Simulation summary

r²SCAN gives Au substituting for Si in Co2Si (space group Pnma) (1 in 8) a lattice parameter a of 4.885 Å, a lattice parameter b of 3.760 Å, a lattice constant c of 7.111 Å, an average distance from the dopant site to its 10 nearest neighbors of 2.512 Å and an atomic volume change ΔΩ/Ω_0 of 4.288 %.
r²SCAN gives C2GeSc4Sn (space group #187) an electronic DOS at the Fermi energy of 0.22 per eV per atom.
r2SCAN+D3(BJ)-ATM gives the AlLa6Te2 (10-10) surface (space group #189) (22.4 Å film) a surface energy γ of 0.8 J/m2.
HSE06 with spin–orbit coupling gives n-type carriers in Ba3Ge6N2O12 (space group #147) an absolute Seebeck coefficient S(T = 600 K) at doping level N = 1e+18 cm⁻³ of -468 μV/K, an absolute Seebeck coefficient S(T = 600 K) at doping level N = 1e+19 cm⁻³ of -274 μV/K and an absolute Seebeck coefficient S(T = 600 K) at doping level N = 1e+20 cm⁻³ of -106 μV/K.
r2SCAN+rVV10 gives CsN30Y30 (space group #69) an area-averaged γ of the equilibrium crystal shape (ECS) of 0.37 J/m2, a relative area of the most exposed facet family in the Wulff construction of 79 %, a flatness of the equilibrium crystal habit of 7.57, an equilibrium crystal shape (ECS) elongation of 1, a sphericity of the equilibrium crystal shape of 0.50 and a ΔE_f (5 nm particle) of -1.825 eV per atom.
HSE06 with spin–orbit coupling predicts that n-type carriers in CaMg2N4W (space group #31) has an absolute Seebeck coefficient S(T = 300 K) at doping level N = 1e+18 cm⁻³ of -530 μV/K, an absolute Seebeck coefficient S(T = 300 K) at doping level N = 1e+19 cm⁻³ of -332 μV/K, an absolute Seebeck coefficient S(T = 300 K) at doping level N = 1e+20 cm⁻³ of -141 μV/K and an absolute Seebeck coefficient S(T = 300 K) at doping level N = 1e+21 cm⁻³ of -59 μV/K.
r²SCAN predicts that Au3HfTe4 (space group #12) has a mass per unit volume of 8.80 g/cm^3, an energy above the convex hull of competing phases of 141 meV atom⁻¹, an atomization energy per atom of 3.50 eV per atom and a DOS(E_F) of 0.27 per eV per atom.
BEEF-vdW gives the AlFe5Si4 (110) surface (space group #123) (7.8 Å film) a vacuum work function of 5.1 eV.